Calculated properties

Crystal  Theory  Electron barrier from the bottom layer into the top layer [eV]
vertical SnS/GeBi2Te4 heterostructure of monolayers  r2SCAN+rVV10 with HSE06 band edges  1.65